{"formula": "K₃CuC₄", "sg": "Pbam", "xc": "r²SCAN", "unit cell volume [Å³]": 381.1, "number of atoms in the cell": 16}
{"formula": "ZnSnPSb", "sg": "Cc", "xc": "B1WC", "unit cell volume (Z = 4) [Å³]": 415.4}
{"formula": "Ti₄ZrV₃C₄", "sg": "R3m", "xc": "SG4", "unit cell volume (hexagonal axes, 36 atoms) [Å³]": 452.1}
{"formula": "NaBrF₂", "sg": "R3̄m", "xc": "LDA", "unit cell volume (hexagonal axes) [Å³]": 199.4, "number of atoms in the cell": 12}